First-principles data

HSE gives hcp cobalt (remark: doubtful: it relaxed to a cell whose proportions differ from the given one's by over 8%) a volume of the unit cell of 24.04 Å³ and a number of atoms in the cell of 2.
GGA-PBE gives CoNi2Si6 (space group Immm) a volume of the unit cell (Z = 2) of 236.0 Å³.